First-principles data

GaB4N3P2 (#44); optB88-vdW; conventional cell volume: 189.9 Å³; number of formula units Z: 2; volume per atom: 9.496 Å³
V6MoMn (#65); DFT (PBEsol); conventional cell volume (Z = 2): 205.1 Å³
InBi (P4/nmm); DFT-LDA; conventional cell volume (Z = 2): 114.0 Å³
BaSrSbCl (#160); r2SCAN meta-GGA; conventional cell volume (hexagonal axes, Z = 3): 451.2 Å³; volume per atom: 37.60 Å³